* Al4Pd3Sr2Ge in P-4m2: DFT-r2SCAN magnitude of the Ge quadrupole coupling constant 56.3 MHz, highest Ge NQR frequency 9.38 MHz
* Cu2InAlTe4 in I-4: r2SCAN+rVV10 magnitude of the Al quadrupole coupling constant 0.836 MHz, highest Al NQR frequency 0.251 MHz, electric field gradient V_zz at Te -21.7 ×10²¹ V/m², Te-site field-gradient asymmetry parameter 0.75
* RhLaSrO4 in I4mm: DFT-r2SCAN magnitude of the La quadrupole coupling constant 56.8 MHz, highest La NQR frequency 12.2 MHz, electric field gradient V_zz at Rh 2.01 ×10²¹ V/m², Rh-site field-gradient asymmetry parameter 0.00
* Pt7InGe2Bi2 in I4/mmm: DFT-r2SCAN magnitude of the Ge quadrupole coupling constant 42.9 MHz, highest Ge NQR frequency 7.15 MHz, electric field gradient V_zz at Bi -10.1 ×10²¹ V/m², Bi-site field-gradient asymmetry parameter 0.00, magnitude of the Bi quadrupole coupling constant 103 MHz, highest Bi NQR frequency 17.2 MHz
* Al2V3Ti2 in C2/m: DFT-r2SCAN magnitude of the Al quadrupole coupling constant 3.62 MHz, highest Al NQR frequency 1.03 MHz
* Os3BaCs2O12 in R-3m: DFT-r2SCAN magnitude of the Ba quadrupole coupling constant 11.3 MHz, highest Ba NQR frequency 5.67 MHz
* BiHf4SbAs2 in P-6m2: DFT-r2SCAN magnitude of the Sb quadrupole coupling constant 47.4 MHz, highest Sb NQR frequency 14.2 MHz, electric field gradient V_zz at As 0.93 ×10²¹ V/m², As-site field-gradient asymmetry parameter 0.00, magnitude of the As quadrupole coupling constant 7.00 MHz, highest As NQR frequency 3.50 MHz
* FeB-type CuLa: DFT-r2SCAN magnitude of the Cu quadrupole coupling constant 34.0 MHz, highest Cu NQR frequency 17.1 MHz
* ZrCu2Li2S4 in C2/m: DFT-r2SCAN magnitude of the Cu quadrupole coupling constant 4.92 MHz, highest Cu NQR frequency 2.62 MHz, electric field gradient V_zz at Zr 3.38 ×10²¹ V/m², Zr-site field-gradient asymmetry parameter 0.53, magnitude of the Zr quadrupole coupling constant 14.4 MHz, highest Zr NQR frequency 4.11 MHz
* Sc2SrSi3O10 in P21/m: DFT-r2SCAN magnitude of the Sc quadrupole coupling constant 18.9 MHz, highest Sc NQR frequency 3.82 MHz
* Ca3Cu6Ga2 in Im-3m: DFT-r2SCAN magnitude of the Cu quadrupole coupling constant 28.9 MHz, highest Cu NQR frequency 14.5 MHz, electric field gradient V_zz at Ga 6.56 ×10²¹ V/m², Ga-site field-gradient asymmetry parameter 0.00, magnitude of the Ga quadrupole coupling constant 27.1 MHz, highest Ga NQR frequency 13.6 MHz
* PdGeIrO6 in P-31c: DFT-r2SCAN magnitude of the O quadrupole coupling constant 7.36 MHz, highest O NQR frequency 2.11 MHz
* SnPd2Ca in P63/mmc: DFT-r2SCAN magnitude of the Pd quadrupole coupling constant 55.5 MHz, highest Pd NQR frequency 16.7 MHz, electric field gradient V_zz at Sn 19.5 ×10²¹ V/m², Sn-site field-gradient asymmetry parameter 0.00
* NiCr2Te6 in P-31m: r2SCAN+rVV10 magnitude of the Cr quadrupole coupling constant 3.27 MHz, highest Cr NQR frequency 1.63 MHz, electric field gradient V_zz at Te 25.3 ×10²¹ V/m², Te-site field-gradient asymmetry parameter 0.09
* In7Sr2Ge in P-4m2: DFT-r2SCAN magnitude of the Ge quadrupole coupling constant 40.5 MHz, highest Ge NQR frequency 6.75 MHz
* NH4AlI4 in I41/a: r2SCAN+rVV10 magnitude of the H quadrupole coupling constant 0.208 MHz, highest H NQR frequency 0.156 MHz, electric field gradient V_zz at Al 0.199 ×10²¹ V/m², Al-site field-gradient asymmetry parameter 0.00, magnitude of the Al quadrupole coupling constant 0.706 MHz, highest Al NQR frequency 0.212 MHz